Task: estimate the DFT (r2SCAN) result for the (001) surface of Ag2SiS3 (P21/c) (ending in half a plane of Ag over 2 S, Ag, S, 2 Si, S, Ag, 2 S, 2 Ag and 2 S).
Answer: outer atoms move out from slab middle (Ag) -0.87 Å

Task: estimate the DFT (r2SCAN) result for the (011) facet of La2SnO2S3 (Pnma) (La-terminated, with S beneath).
Answer: outer atoms move out from slab middle (La) -0.44 Å

Task: estimate the DFT (r2SCAN) result for the (001) facet of SrPtIn2 (Cmcm) (In-terminated, with SrPt beneath).
Answer: outer atoms move out from slab middle (In) -0.06 Å

Task: estimate the r²SCAN+rVV10 result for the (0001) facet of Bi2GeS4 (R-3m) (S-terminated, with Bi beneath).
Answer: outer atoms move out from slab middle (S) 0.00 Å

Task: estimate the DFT (r2SCAN) result for the (001) facet of alpha-WB (I41/amd) (B-terminated, with W beneath).
Answer: outer atoms move out from slab middle (B) -0.22 Å

Q: What does DFT (r2SCAN) give for the (110) facet of ScZr3N (Pm-3m) (terminated by half a layer of ScZrN, with 2 Zr beneath)?
A: The outer atoms move out from slab middle (Sc) is -0.12 Å, the outer atoms move out from slab middle (Zr) is 0.01 Å and the outer atoms move out from slab middle (N) is -0.95 Å.

Task: estimate the DFT (r2SCAN) result for the (001) facet of BaSr2Ga4 (Immm) (Sr-terminated, with Ga beneath).
Answer: outer atoms move out from slab middle (Sr) 0.02 Å

Q: What does DFT (r2SCAN) give for the (130) surface of CaPtO3 (Cmcm) (ending in CaO over 2 O)?
A: The outer atoms move out from slab middle (Ca) is -0.06 Å and the outer atoms move out from slab middle (O) is 0.04 Å.